DFT results

We ran hybrid DFT (HSE06) on CdSbAs (P3m1) and found that its density of states within about 0.2 eV of the Fermi level is 0.300 states/eV per atom.
We ran HSE03 on CuCdOS (P4/nmm, #129) (remark: doubtful: it relaxed to a cell whose proportions differ from the given one's by over 8%) and found that its volume is 17.9 Å³ per atom.
We ran DFT (r2SCAN) on Ti8C4O3(001) (C2/m, #12) (outermost layer Ti4C3O, subsurface Ti4CO2) and found that its work function is 3.42 eV.
When V2MoB6 (P6/mmm, #191) is calculated with rev-vdW-DF2 (remark: doubtful: it includes the strain energy of another functional's geometry), the formation energy is -0.60 eV per atom.
We ran DFT (PBEsol) on PbZnTi2 (P4/mmm, #123) and found that its volume is 17.3 Å³ per atom.
We ran r2SCAN shifted to the HSE06 gap on IrNa3O4 (Cmmm, #65) and found that its calculated onset above band gap is 0.21 eV, its onset of direct absorption at 10 per μm is 2.67 eV, its direct absorption at 589 nm is 0.00 per μm and its efficiency of an ideal solar cell 0.5 μm thick by direct absorption is 10.8 %.
We ran PET-MAD-S 1.6 (machine-learned potential) on Zr6CO2 (P-31m, #162) (constrained to the Ti6CO2 lattice) and found that its elastic constant C44 is 149.7 GPa, its Poisson's ratio (Hill average) is 0.361, its longitudinal speed of sound in a polycrystal is 8.171 km/s, its transverse speed of sound in a polycrystal is 3.815 km/s and its elastic Debye temperature is 553.7 K.
When NbHfCaNaO6 (F-43m, #216) (constrained to the NaSrHfNbO6 lattice) is calculated with DFT (PBEsol) (remark: doubtful), the hole mass (harmonic mean over directions) is 1.479 m_e.
When Ti4Cu3NaO12 (P-1, #2) is calculated with DFT (r2SCAN), the net magnetic moment is 0.00 μB per atom.
We ran PBEsol+DMFT at 600 K with a fixed double counting, paramagnetic on Ca3Rh4Sn13 (Pm-3n) and found that its paramagnet's gap by DMFT is 0.0 eV, its mass enhancement by DMFT is 1.02, its electronic heat capacity coefficient γ by DMFT, per formula unit is 26.8 mJ/(mol K²), its largest instantaneous local moment along one axis by DMFT is 1.12 μB and its paramagnet's largest lasting local moment along one axis by DMFT is 0.00 μB. In experiments on Ca3Rh4Sn13 (Pm-3n), the band gap is 0 eV (ternary stannide, a metal, no gap).
We ran r2SCAN with HSE06 band edges on the point defect O(i) in Cd2OSe (I-42d, #122) and found that its zero phonon line (electron capture at charge +1) is 0.54 eV, its relaxation energy (electron capture at charge +1) is 0.47 eV, its mean phonon energy (electron capture at charge +1) is 45 meV and its classical barrier to nonradiative capture (electron capture at charge +1) is 0.00 eV.
We ran r2SCAN+rVV10 with independent particles and HSE06's gap, where absorption reaches 1 per μm on SnTe (Pnma, #62) (gap: HSE06, wavelength: 589, thickness: 500) (remark: by direct transitions alone, 0.69 eV above the indirect gap) and found that its photon energy at which absorption reaches 1 per μm is 1.15 eV.
We ran r2SCAN+rVV10 on SrSbO2Cl (Cmcm, #63) and found that its volume is 18.4 Å³ per atom.
We ran linear response in r2SCAN on CoMgLiB6 (Pmma, #51) (spin-orbit: if heavy) and found that its electron-phonon coupling λ in r2SCAN, with any correction for spin-orbit coupling is 0.44.
We ran DFT (r2SCAN) on CuMn2Se2S2 (F-43m) and found that its net magnetic moment is 1.00 μB per atom.
When PtB3 (P-6m2) is calculated with DFT (PBEsol), the resistivity times mean free path, ρλ (in the basal plane) is 12.76 10⁻¹⁶ Ω m² and the resistivity times mean free path, ρλ (along c) is 5.706 10⁻¹⁶ Ω m².
We ran DFT (r2SCAN) on Y2Pt3AgGa4 (P-4m2) and found that its volume is 18.7 Å³ per atom.
When C9H5BrO2 (P21, #4) is calculated with r2SCAN+rVV10, the electron mass (along b) is 1.4 m_e and the electron mass (along a) is 7.3 m_e.
When a germanium/zinc selenide heterostructure (substrate: ZnSe(110)) is calculated with HSE06 + spin-orbit coupling, the hole barrier from the first layer into the second is 1.557 eV, the calculated first layer's gap is 0.713 eV and the calculated second layer's gap is 2.323 eV. In experiments on the interface of Ge with ZnSe, the valence band offset is 1.4 eV (in size).
When Rh2YCa (Fm-3m, #225) is calculated with DFT (r2SCAN), the reflectance (450 nm) is 35 %, the reflectance (550 nm) is 51 %, the reflectance (633 nm) is 58 % and the reflectance (650 nm) is 60 %.
We ran DFT (r2SCAN) on Ba2NpCmO6 (Fm-3m, #225) and found that its cohesive energy is 6.19 eV/atom, its density is 8.28 g/cm³ and its formation energy with spin-orbit coupling is -3.298 eV/atom.
When the Ir 4f core level of Ir2Bi2O7 (Fd-3m, #227) (reference: iridium, in space group 225) is calculated with DFT (r2SCAN), the binding energy from the Fermi level is 61.24 eV, the binding energy shift is 0.44 eV, the initial state part of the shift is 0.18 eV and the screening part of the shift is 0.26 eV.
When RuTiSi(101) (Pnma, #62) (outermost layer Si, subsurface Ti) is calculated with DFT (r2SCAN), the tensile surface stress averaged over directions is 0.3 N/m.
When K3U2Se6 (R-3c) is calculated with r2SCAN+rVV10, the shear modulus is 14 GPa and the Young's modulus is 35 GPa.